Task: estimate the HSE06 + spin-orbit coupling result for electrons in Cu2CdSnSe2S2 in C2.
Answer: Seebeck coefficient at 600 K (doping 1e+18 per cm³) -318 μV/K, Seebeck coefficient at 600 K (doping 1e+19 per cm³) -144 μV/K and Seebeck coefficient at 600 K (doping 1e+20 per cm³) -50 μV/K

Q: What does r²SCAN + spin-orbit coupling give for conduction-band electrons in Sr4Al6WO16 in I-43m?
A: The Seebeck coefficient at 600 K (doping 1e+18 per cm³) is -510 μV/K, the Seebeck coefficient at 600 K (doping 1e+19 per cm³) is -314 μV/K, the Seebeck coefficient at 600 K (doping 1e+20 per cm³) is -136 μV/K and the Seebeck coefficient at 600 K (doping 1e+21 per cm³) is -14 μV/K.

Q: What does r²SCAN + spin-orbit coupling give for hole transport in Bi4V2O11 in Cm?
A: The Seebeck coefficient at 600 K (doping 1e+18 per cm³) is 748 μV/K, the Seebeck coefficient at 600 K (doping 1e+19 per cm³) is 550 μV/K, the Seebeck coefficient at 600 K (doping 1e+20 per cm³) is 352 μV/K and the Seebeck coefficient at 600 K (doping 1e+21 per cm³) is 162 μV/K.

Q: What does r²SCAN + spin-orbit coupling give for electrons in Sr2LaBiO6 in R-3?
A: The Seebeck coefficient at 600 K (doping 1e+18 per cm³) is -642 μV/K, the Seebeck coefficient at 600 K (doping 1e+19 per cm³) is -444 μV/K, the Seebeck coefficient at 600 K (doping 1e+20 per cm³) is -252 μV/K and the Seebeck coefficient at 600 K (doping 1e+21 per cm³) is -98 μV/K.

Q: What does HSE06 + spin-orbit coupling give for hole transport in AgZn3InS5 in P1?
A: The Seebeck coefficient at 600 K (doping 1e+18 per cm³) is 656 μV/K, the Seebeck coefficient at 600 K (doping 1e+19 per cm³) is 459 μV/K, the Seebeck coefficient at 600 K (doping 1e+20 per cm³) is 270 μV/K and the Seebeck coefficient at 600 K (doping 1e+21 per cm³) is 112 μV/K.

Q: What does r²SCAN + spin-orbit coupling give for hole transport in As (arsenic) in Cmce (remark: The undoped crystal's own electrons and holes change the coefficient by 10 μV/K or more up to 10¹⁹ per cm³ at 300 K, up to 10¹⁹ at 600 K and up to 10²⁰ at 900 K, and the second set's often at heavier doping and lower temperature too. Those values, of which some even have their sign reversed, hang on the gap, and on giving electrons and holes the same relaxation time. r2SCAN usually makes a gap too narrow. HSE06 gives these bands a gap of 0.28 eV)?
A: The Seebeck coefficient at 600 K (doping 1e+18 per cm³) is -43 μV/K, the Seebeck coefficient at 600 K (doping 1e+19 per cm³) is 48 μV/K and the Seebeck coefficient at 600 K (doping 1e+20 per cm³) is 120 μV/K.

Task: estimate the HSE06 + spin-orbit coupling result for holes in Bi4Ge3O12 in I-43d.
Answer: Seebeck coefficient at 600 K (doping 1e+18 per cm³) 722 μV/K, Seebeck coefficient at 600 K (doping 1e+19 per cm³) 524 μV/K, Seebeck coefficient at 600 K (doping 1e+20 per cm³) 326 μV/K and Seebeck coefficient at 600 K (doping 1e+21 per cm³) 134 μV/K

Task: estimate the HSE06 + spin-orbit coupling result for conduction-band electrons in C11H8Cl2N2OZn in C2/c (remark: The electrons are so heavy that they may hop rather than move in bands, which the calculation assumes).
Answer: Seebeck coefficient at 600 K (doping 1e+18 per cm³) -720 μV/K, Seebeck coefficient at 600 K (doping 1e+19 per cm³) -522 μV/K, Seebeck coefficient at 600 K (doping 1e+20 per cm³) -324 μV/K and Seebeck coefficient at 600 K (doping 1e+21 per cm³) -125 μV/K

Task: estimate the r²SCAN + spin-orbit coupling result for hole transport in NaCl-type scandium arsenide (remark: The undoped crystal's own electrons and holes change the coefficient by 10 μV/K or more up to 10²¹ per cm³ at 300 K, up to 10²¹ at 600 K and up to 10²¹ at 900 K, and the second set's often at heavier doping and lower temperature too. Those values, of which some even have their sign reversed, hang on the overlap, and on giving electrons and holes the same relaxation time. r2SCAN can close a real gap. HSE06 gives these bands no gap).
Answer: Seebeck coefficient at 600 K (doping 1e+18 per cm³) -10 μV/K, Seebeck coefficient at 600 K (doping 1e+19 per cm³) -10 μV/K, Seebeck coefficient at 600 K (doping 1e+20 per cm³) -9 μV/K and Seebeck coefficient at 600 K (doping 1e+21 per cm³) 0 μV/K

Q: What does r²SCAN + spin-orbit coupling give for conduction-band electrons in K2CaV2O7 in P-1 (remark: The electrons are so heavy that they may hop rather than move in bands, which the calculation assumes)?
A: The Seebeck coefficient at 600 K (doping 1e+18 per cm³) is -802 μV/K, the Seebeck coefficient at 600 K (doping 1e+19 per cm³) is -603 μV/K, the Seebeck coefficient at 600 K (doping 1e+20 per cm³) is -404 μV/K and the Seebeck coefficient at 600 K (doping 1e+21 per cm³) is -205 μV/K.

Q: What does HSE06 + spin-orbit coupling give for hole transport in AgAu3S2 in R-3m?
A: The Seebeck coefficient at 600 K (doping 1e+18 per cm³) is 636 μV/K, the Seebeck coefficient at 600 K (doping 1e+19 per cm³) is 441 μV/K, the Seebeck coefficient at 600 K (doping 1e+20 per cm³) is 271 μV/K and the Seebeck coefficient at 600 K (doping 1e+21 per cm³) is 150 μV/K.

Q: What does r²SCAN + spin-orbit coupling give for holes in Ba2Ge5N8 in Pmn21?
A: The Seebeck coefficient at 600 K (doping 1e+18 per cm³) is 739 μV/K, the Seebeck coefficient at 600 K (doping 1e+19 per cm³) is 541 μV/K, the Seebeck coefficient at 600 K (doping 1e+20 per cm³) is 342 μV/K and the Seebeck coefficient at 600 K (doping 1e+21 per cm³) is 139 μV/K.

Task: estimate the HSE06 + spin-orbit coupling result for holes in olivine-type CaYGaO4 in Pnma.
Answer: Seebeck coefficient at 600 K (doping 1e+18 per cm³) 790 μV/K, Seebeck coefficient at 600 K (doping 1e+19 per cm³) 591 μV/K, Seebeck coefficient at 600 K (doping 1e+20 per cm³) 393 μV/K and Seebeck coefficient at 600 K (doping 1e+21 per cm³) 196 μV/K

Task: estimate the HSE06 + spin-orbit coupling result for hole transport in ordered Bi2Te1.5S1.5 in R3m.
Answer: Seebeck coefficient at 600 K (doping 1e+20 per cm³) 109 μV/K and Seebeck coefficient at 600 K (doping 1e+21 per cm³) 89 μV/K

Q: What does r²SCAN + spin-orbit coupling give for hole transport in ilmenite-type zinc metastannate?
A: The Seebeck coefficient at 600 K (doping 1e+18 per cm³) is 866 μV/K, the Seebeck coefficient at 600 K (doping 1e+19 per cm³) is 668 μV/K, the Seebeck coefficient at 600 K (doping 1e+20 per cm³) is 469 μV/K and the Seebeck coefficient at 600 K (doping 1e+21 per cm³) is 272 μV/K.

Task: estimate the r²SCAN + spin-orbit coupling result for holes in YCd4O(BO3)3 in Cm.
Answer: Seebeck coefficient at 600 K (doping 1e+18 per cm³) 739 μV/K, Seebeck coefficient at 600 K (doping 1e+19 per cm³) 540 μV/K, Seebeck coefficient at 600 K (doping 1e+20 per cm³) 343 μV/K and Seebeck coefficient at 600 K (doping 1e+21 per cm³) 156 μV/K

Q: What does r²SCAN + spin-orbit coupling give for electrons in NaHSO4 in P21/c?
A: The Seebeck coefficient at 600 K (doping 1e+18 per cm³) is -506 μV/K, the Seebeck coefficient at 600 K (doping 1e+19 per cm³) is -310 μV/K and the Seebeck coefficient at 600 K (doping 1e+20 per cm³) is -133 μV/K.

Task: estimate the r²SCAN + spin-orbit coupling result for hole transport in Rb2LiVO4 in Cmc2_1 (remark: The holes are so heavy that they may hop rather than move in bands, which the calculation assumes).
Answer: Seebeck coefficient at 600 K (doping 1e+18 per cm³) 805 μV/K, Seebeck coefficient at 600 K (doping 1e+19 per cm³) 607 μV/K, Seebeck coefficient at 600 K (doping 1e+20 per cm³) 408 μV/K and Seebeck coefficient at 600 K (doping 1e+21 per cm³) 211 μV/K

Task: estimate the HSE06 + spin-orbit coupling result for holes in C6H8AgIN2 in P-1.
Answer: Seebeck coefficient at 600 K (doping 1e+18 per cm³) 654 μV/K, Seebeck coefficient at 600 K (doping 1e+19 per cm³) 456 μV/K, Seebeck coefficient at 600 K (doping 1e+20 per cm³) 254 μV/K and Seebeck coefficient at 600 K (doping 1e+21 per cm³) 34 μV/K

Q: What does HSE06 + spin-orbit coupling give for hole transport in BiInS2 in R-3m?
A: The Seebeck coefficient at 600 K (doping 1e+18 per cm³) is -3 μV/K, the Seebeck coefficient at 600 K (doping 1e+19 per cm³) is -3 μV/K, the Seebeck coefficient at 600 K (doping 1e+20 per cm³) is -3 μV/K and the Seebeck coefficient at 600 K (doping 1e+21 per cm³) is -4 μV/K.

Task: estimate the r²SCAN + spin-orbit coupling result for conduction-band electrons in ordered Hf0.75Ti0.25O2 in P-1 (remark: The electrons are so heavy that they may hop rather than move in bands, which the calculation assumes).
Answer: Seebeck coefficient at 600 K (doping 1e+18 per cm³) -814 μV/K, Seebeck coefficient at 600 K (doping 1e+19 per cm³) -616 μV/K, Seebeck coefficient at 600 K (doping 1e+20 per cm³) -417 μV/K and Seebeck coefficient at 600 K (doping 1e+21 per cm³) -217 μV/K

Task: estimate the r²SCAN + spin-orbit coupling result for hole transport in Al2TeO6 in P4_2/mnm.
Answer: Seebeck coefficient at 600 K (doping 1e+18 per cm³) 625 μV/K, Seebeck coefficient at 600 K (doping 1e+19 per cm³) 427 μV/K, Seebeck coefficient at 600 K (doping 1e+20 per cm³) 236 μV/K and Seebeck coefficient at 600 K (doping 1e+21 per cm³) 81 μV/K

Task: estimate the r²SCAN + spin-orbit coupling result for electrons in WC-type NbN in P-6m2 (remark: The undoped crystal's own electrons and holes change the coefficient by 10 μV/K or more up to 10²¹ per cm³ at 300 K, up to 10²¹ at 600 K and up to 10²¹ at 900 K, and the second set's often at heavier doping and lower temperature too. Those values, of which some even have their sign reversed, hang on the overlap, and on giving electrons and holes the same relaxation time. r2SCAN can close a real gap. HSE06 gives these bands no gap).
Answer: Seebeck coefficient at 600 K (doping 1e+18 per cm³) 49 μV/K, Seebeck coefficient at 600 K (doping 1e+19 per cm³) 49 μV/K, Seebeck coefficient at 600 K (doping 1e+20 per cm³) 43 μV/K and Seebeck coefficient at 600 K (doping 1e+21 per cm³) -29 μV/K

Q: What does r²SCAN + spin-orbit coupling give for electrons in Zn2TiF8 in C2/m (remark: The electrons are so heavy that they may hop rather than move in bands, which the calculation assumes)?
A: The Seebeck coefficient at 600 K (doping 1e+18 per cm³) is -804 μV/K, the Seebeck coefficient at 600 K (doping 1e+19 per cm³) is -606 μV/K, the Seebeck coefficient at 600 K (doping 1e+20 per cm³) is -408 μV/K and the Seebeck coefficient at 600 K (doping 1e+21 per cm³) is -213 μV/K.